First-principles data

compound, symmetry, case, method, remark, result
AuPtRuV, Pmmm, ε_biax = -3% in the (100) plane, MACE-MPA-0 (machine-learned potential), -, lowest optical phonon at the zone centre (negative if imaginary) 76.51 cm⁻¹
LaO6PtSb, P312, -, DFT-r2SCAN, signs depend on the cell's orientation, second-harmonic coefficient (d22) 4.04 pm/V
84TiO2–8PbO–8WO3 glass (mol%), -, -, r2SCAN+rVV10, a learned potential made the glass, density 4.77 g/cm³
LaOs4Y, F-43m, 1/1 superlattice, DFT-PBEsol, -, volume 18.2 Å³ per atom
CaCu4Sr, Immm, -, DFT-r2SCAN, -, width of hyperbolic range 0.00 eV; mean interband ε2 from 800 to 2500 nm 19
C13H6O4S5, Cm, -, DFT-HSE06, -, calculated least direct gap 2.82 eV; calculated band gap with spin-orbit coupling 2.80 eV
T′-phase CuEu2O4, -, -, DFT-r2SCAN, -, shear modulus 71.8 GPa; Young's modulus 186 GPa; Poisson ratio 0.29; density 7.95 g/cm³; hydrostatic bulk modulus 145 GPa; universal anisotropy index 1.2
Au2K6S3Se, R3, -, DFT-HSE06, -, calculated band gap 3.37 eV
CaLa2Y2W2O12, C2/m, neutral W vacancy, DFT-r2SCAN, -, change of the net moment by a vacancy 0.00 μB
(10-11)-oriented Au4Ca2LaSr surface, R-3m, "top layer a half-occupied layer of Sr, then Au", DFT-r2SCAN, -, outer atoms move out from slab middle (Sr) 0.10 Å
"Imma BaAg2(011) on Fm-3m TiN(100), fit 2", -, -, r2SCAN+rVV10, -, work of separation 0.829 J/m²; shortest distance across 2.58 Å; contact potential -0.478 eV
Ta3Fe2Au, P4/mmm, on the lattice of Zr3Fe2Au, DFT-PBEsol, -, mean distance to the nearest neighbour 2.739 Å; mean distance from the Ta site to its first shell of neighbours 2.887 Å
Br6CsRu, F-43m, -, r2SCAN+rVV10 shifted to the HSE06 gap, -, direct absorption at 589 nm 31 per μm; efficiency of an ideal solar cell 0.5 μm thick by direct absorption 25.4 %
GaLaO5Sr2, Fmmm, magnesium incorporated on the gallium sublattice (Mg(Ga)), r2SCAN with HSE06 band edges, -, emission width at 300 K (electron capture at charge 0) 0.67 eV
ScTaCo4, F-43m, -, r2SCAN with spin–orbit coupling, -, spin magnetisation 0.63 T
Au2CuNi3Sn2, Pm, -, DFT-HSE06, -, calculated band gap 0.00 eV